Calculated properties

At the r2SCAN meta-GGA level, tetragonal GeHfNi5 (space group P4/mmm) shows a unit cell volume (Z = 1) of 89.88 Å³.
According to HSEsol, pyrochlore calcium pyrotantalate has a unit cell volume (Z = 8) of 1111 Å³.